We ran HSE06 + SOC on holes in LaScS3 [Pnma] and found that its Seebeck coefficient S at T = 900 K and doping concentration 1e+18 cm⁻³ is 638 uV/K, its Seebeck coefficient S at T = 900 K and doping concentration 1e+19 cm⁻³ is 441 uV/K, its Seebeck coefficient S at T = 900 K and doping concentration 1e+20 cm⁻³ is 256 uV/K and its Seebeck coefficient S at T = 900 K and doping concentration 1e+21 cm⁻³ is 117 uV/K.
When valence-band holes in indium selenide InSe2 [C2/m] is calculated with HSE06 + SOC, the Seebeck coefficient S at T = 900 K and doping concentration 1e+18 cm⁻³ is 506 uV/K, the Seebeck coefficient S at T = 900 K and doping concentration 1e+19 cm⁻³ is 464 uV/K, the Seebeck coefficient S at T = 900 K and doping concentration 1e+20 cm⁻³ is 271 uV/K and the Seebeck coefficient S at T = 900 K and doping concentration 1e+21 cm⁻³ is 107 uV/K.
When holes in La2NSeF [C2/m] is calculated with r2SCAN + SOC, the Seebeck coefficient S at T = 900 K and doping concentration 1e+18 cm⁻³ is 775 uV/K, the Seebeck coefficient S at T = 900 K and doping concentration 1e+19 cm⁻³ is 576 uV/K, the Seebeck coefficient S at T = 900 K and doping concentration 1e+20 cm⁻³ is 378 uV/K and the Seebeck coefficient S at T = 900 K and doping concentration 1e+21 cm⁻³ is 180 uV/K.
When electrons in Mg2TeSe [Cm] is calculated with HSE06 + SOC, the Seebeck coefficient S at T = 900 K and doping concentration 1e+18 cm⁻³ is -443 uV/K, the Seebeck coefficient S at T = 900 K and doping concentration 1e+19 cm⁻³ is -252 uV/K and the Seebeck coefficient S at T = 900 K and doping concentration 1e+20 cm⁻³ is -118 uV/K.
When free carriers (electrons) in ordered Hf0.5Ti0.5S2 [C2/m] is calculated with HSE06 + SOC, the Seebeck coefficient S at T = 900 K and doping concentration 1e+18 cm⁻³ is -595 uV/K, the Seebeck coefficient S at T = 900 K and doping concentration 1e+19 cm⁻³ is -553 uV/K, the Seebeck coefficient S at T = 900 K and doping concentration 1e+20 cm⁻³ is -358 uV/K and the Seebeck coefficient S at T = 900 K and doping concentration 1e+21 cm⁻³ is -176 uV/K.
When valence-band holes in CoSbS [Pbca] is calculated with r2SCAN + SOC (remark: The undoped crystal's own electrons and holes change the coefficient by 10 μV/K or more up to 10¹⁹ per cm³ at 600 K and up to 10²⁰ at 900 K, and the second set's often at heavier doping and lower temperature too. Those values, of which some even have their sign reversed, hang on the gap, and on giving electrons and holes the same relaxation time. r2SCAN usually makes a gap too narrow. HSE06 gives these bands a gap of 1.32 eV), the Seebeck coefficient S at T = 900 K and doping concentration 1e+18 cm⁻³ is -32 uV/K, the Seebeck coefficient S at T = 900 K and doping concentration 1e+19 cm⁻³ is 119 uV/K, the Seebeck coefficient S at T = 900 K and doping concentration 1e+20 cm⁻³ is 360 uV/K and the Seebeck coefficient S at T = 900 K and doping concentration 1e+21 cm⁻³ is 189 uV/K.
When valence-band holes in KBS2 [R-3c] is calculated with r2SCAN + SOC, the Seebeck coefficient S at T = 900 K and doping concentration 1e+18 cm⁻³ is 691 uV/K, the Seebeck coefficient S at T = 900 K and doping concentration 1e+19 cm⁻³ is 493 uV/K, the Seebeck coefficient S at T = 900 K and doping concentration 1e+20 cm⁻³ is 297 uV/K and the Seebeck coefficient S at T = 900 K and doping concentration 1e+21 cm⁻³ is 113 uV/K.
We ran r2SCAN + SOC on valence-band holes in ZnN2H6Se4 [P2_1] (remark: The undoped crystal's own electrons and holes change the coefficient by 10 μV/K or more up to 10¹⁸ per cm³ at 900 K, and the second set's often at heavier doping and lower temperature too. Those values hang on the gap, and on giving electrons and holes the same relaxation time. r2SCAN usually makes a gap too narrow. HSE06 gives these bands a gap of 1.80 eV) and found that its Seebeck coefficient S at T = 900 K and doping concentration 1e+18 cm⁻³ is 619 uV/K, its Seebeck coefficient S at T = 900 K and doping concentration 1e+19 cm⁻³ is 553 uV/K, its Seebeck coefficient S at T = 900 K and doping concentration 1e+20 cm⁻³ is 357 uV/K and its Seebeck coefficient S at T = 900 K and doping concentration 1e+21 cm⁻³ is 161 uV/K.
When electrons in rock-salt RbF [Fm-3m] is calculated with HSE06 + SOC, the Seebeck coefficient S at T = 900 K and doping concentration 1e+18 cm⁻³ is -541 uV/K, the Seebeck coefficient S at T = 900 K and doping concentration 1e+19 cm⁻³ is -344 uV/K and the Seebeck coefficient S at T = 900 K and doping concentration 1e+20 cm⁻³ is -161 uV/K.
We ran r2SCAN + SOC on valence-band holes in ytterbium magnesium hydride Yb4Mg3H14 [P-62m] (remark: The undoped crystal's own electrons and holes change the coefficient by 10 μV/K or more up to 10¹⁹ per cm³ at 300 K, up to 10²¹ at 600 K and up to 10²¹ at 900 K, and the second set's often at heavier doping and lower temperature too. Those values, of which some even have their sign reversed, hang on the gap, and on giving electrons and holes the same relaxation time. r2SCAN usually makes a gap too narrow. HSE06 gives these bands a gap of 1.83 eV; The holes are so heavy that they may hop rather than move in bands, which the calculation assumes) and found that its Seebeck coefficient S at T = 900 K and doping concentration 1e+18 cm⁻³ is -238 uV/K, its Seebeck coefficient S at T = 900 K and doping concentration 1e+19 cm⁻³ is -239 uV/K, its Seebeck coefficient S at T = 900 K and doping concentration 1e+20 cm⁻³ is -246 uV/K and its Seebeck coefficient S at T = 900 K and doping concentration 1e+21 cm⁻³ is -305 uV/K.
We ran HSE06 + SOC on valence-band holes in alpha-HIO3 and found that its Seebeck coefficient S at T = 900 K and doping concentration 1e+18 cm⁻³ is 781 uV/K, its Seebeck coefficient S at T = 900 K and doping concentration 1e+19 cm⁻³ is 583 uV/K, its Seebeck coefficient S at T = 900 K and doping concentration 1e+20 cm⁻³ is 385 uV/K and its Seebeck coefficient S at T = 900 K and doping concentration 1e+21 cm⁻³ is 194 uV/K.
When free carriers (electrons) in MgCu2SiS4 [I-42m] is calculated with HSE06 + SOC, the Seebeck coefficient S at T = 900 K and doping concentration 1e+18 cm⁻³ is -540 uV/K, the Seebeck coefficient S at T = 900 K and doping concentration 1e+19 cm⁻³ is -349 uV/K, the Seebeck coefficient S at T = 900 K and doping concentration 1e+20 cm⁻³ is -206 uV/K and the Seebeck coefficient S at T = 900 K and doping concentration 1e+21 cm⁻³ is -133 uV/K.